YSc2HfRh4 (R-3m) by DFT-r2SCAN → bulk modulus 145 GPa
AgCu8 (Immm) by DFT-r2SCAN → permittivity at 633 nm (ε1) -11, permittivity at 633 nm (ε2) 7.8
F6LaRh (R-3) by DFT-r2SCAN → energy above hull 91 meV/atom, cohesive energy 4.90 eV/atom, density 4.77 g/cm³
EuAl2GaSi (I4mm) by LDA+U → magnetic moment 1.42 μB/atom
NiCrO4 (Cmcm) by r²SCAN+U and HSE06 → highest polar longitudinal frequency 1024 cm-1
CoIrO6Sr (P312) by r²SCAN+U → mean on site force constant (Sr) 85 N/m, mean on site force constant (Co) 443 N/m, mean on site force constant (Ir) 694 N/m, mean on site force constant (O) 217 N/m
MgLa2HfO6 (R-3) by HSE06+BSE (remark: doubtful) → binding energy of the lowest direct exciton 0.675 eV, energy of the lowest bright exciton 5.743 eV, refractive index at 589 nm with excitons 2.127
P2PbRb2S6 (R-3m) by r²SCAN+rVV10 shifted to the HSE06 gap → calculated onset above band gap 0.08 eV, onset of direct absorption at 10 per μm 2.43 eV, direct absorption at 589 nm 4.6 per μm, efficiency of an ideal solar cell 0.5 μm thick by direct absorption 28.9 %
AlGaIn2P4 (P3m1) by DFT-r2SCAN → lowest optical phonon at the zone centre (negative if imaginary) 47.71 cm⁻¹, mean lattice thermal conductivity at 300 K 31.81 W/(m K), lattice thermal conductivity across the c axis at 300 K 36.18 W/(m K), lattice thermal conductivity along the c axis at 300 K 23.07 W/(m K), mean lattice thermal conductivity at 300 K with a single isotope of each element 32.16 W/(m K)
Ba2Pt4Sb3Sr (P-4m2) by r²SCAN+rVV10 → mean interband ε2 from 800 to 2500 nm 20
F4Fr5H (I4/m) by PET-MAD-S 1.6 (machine-learned potential) → formation energy -2.17 eV/atom
In2S2Se2Zn (P1), T = 600 K by r²SCAN+rVV10 → lattice thermal conductivity (a) 2.4 W/(m K), lattice thermal conductivity (b) 2.7 W/(m K), lattice thermal conductivity (c) 3.0 W/(m K)
SbF5 (antimony pentafluoride) (C2/c) by r²SCAN+rVV10 → gap slope with pressure -25.6 meV/GPa, calculated gap slope with log volume 0.49 eV, calculated least direct gap slope with log volume 0.57 eV, hydrostatic bulk modulus 19.0 GPa
WMo3 (Fm-3m), Fe substituting for Mo (next to 4 Mo and 4 W), 8.33% Fe by optPBE-vdW (remark: doubtful: the moment doesn't fit the electron count, so bands are partly filled on this k-mesh) → calculated gap between filled and empty levels 0.000 eV
FeTiAsO6 (P-31c) by r²SCAN+U → magnetic moment 0.00 μB/atom
CdTe5Zn4 (R3m) by PET-OMAD-S (machine-learned potential) → lowest optical phonon at the zone centre (negative if imaginary) 27.09 cm⁻¹, mean lattice thermal conductivity at 300 K 5.599 W/(m K), lattice thermal conductivity across the c axis at 300 K 6.261 W/(m K), lattice thermal conductivity along the c axis at 300 K 4.275 W/(m K), mean lattice thermal conductivity at 300 K with a single isotope of each element 5.731 W/(m K)